Computed values

[r2SCAN] orthorhombic CuGeON (#26): rms displacement at 298 K (O, a) = 0.117 Å, rms displacement at 298 K (O, b) = 0.083 Å, rms displacement at 298 K (O, c) = 0.083 Å, rms displacement at 298 K (N, a) = 0.072 Å, rms displacement at 298 K (N, b) = 0.070 Å, rms displacement at 298 K (N, c) = 0.083 Å
[r2SCAN+rVV10] triclinic MnIn2Se3S (#1), 600 K: median free path (heat carriers) = 35 nm, median speed (heat carriers) = 1.9 km/s, median lifetime (heat carriers) = 16 ps
[r2SCAN+rVV10] monoclinic Ta2CoSi2 (#12): shear modulus = 131 GPa, Young's modulus = 331 GPa
[r2SCAN] C54-TiSi2(111) contact on Si(001) with Se_Si at the interface, 1.12×10¹⁴ cm⁻² (remark: an idealized interface; this method failed its lab check): segregation energy (from the interior of Si) = -1.94 eV, segregation energy (from the interior of C54-TiSi2) = -0.73 eV, partition energy (inside C54-TiSi2 less inside Si) = -1.22 eV, shift of the electron barrier (doped less clean) = 0.02 eV
[r2SCAN+rVV10] tetragonal bismuth(III) oxybromide: quadrupole coupling size (O) = 0.381 MHz, highest NQR line (O) = 0.114 MHz, field gradient Vzz (Br) = -5.20 ×10²¹ V/m², field gradient's asymmetry (Br) = 0.00, quadrupole coupling size (Br) = 38.8 MHz, highest NQR line (Br) = 19.4 MHz
[r2SCAN] tetragonal TiMnSb (#129): calculated band gap = 0.00 eV
[r2SCAN] Sr2Co2CP2 (C2/m): plasma frequency = 2.41 eV, rms Fermi velocity = 3.03 ×10⁵ m/s, resistivity times mean free path = 28.1 ×10⁻¹⁶ Ω m², lowest plasma frequency = 1.63 eV, highest plasma frequency = 2.85 eV, resistivity times mean free path along best axis = 20.4 ×10⁻¹⁶ Ω m²
[r2SCAN+rVV10] amorphous 42.4MgO–36.4SiO2–16.4B2O3–4.8Al2O3 (mol%) (remark: a learned potential made the glass): harmonic heat capacity (100 K) = 0.293 J/(g K), harmonic heat capacity (150 K) = 0.468 J/(g K), harmonic heat capacity (200 K) = 0.613 J/(g K), harmonic heat capacity (250 K) = 0.733 J/(g K), harmonic heat capacity (300 K) = 0.831 J/(g K), harmonic heat capacity (400 K) = 0.976 J/(g K)
[r2SCAN] orthorhombic Ba2TaMoN5 (#36): vibrational free energy (50 K) = 62 meV/atom, vibrational free energy (100 K) = 59 meV/atom, vibrational free energy (200 K) = 46 meV/atom, vibrational free energy (298 K) = 25 meV/atom, vibrational free energy (600 K) = -76 meV/atom, vibrational free energy (1000 K) = -266 meV/atom
[r2SCAN+rVV10] amorphous 25.8La2O3–50.3SiO2–23.9ZrO2 (mol%) (remark: a learned potential made the glass): density = 4.84 g/cm³
[LDA] D019 Ti3Sn: density of states within about 0.2 eV of the Fermi level = 1.045 states/eV per atom
[r2SCAN with HSE06's shift] amorphous 59Ta2O5–41Al2O3 (mol%) (remark: a learned potential made the glass): calculated Tauc gap = 4.892 eV, refractive index at 633 nm = 1.925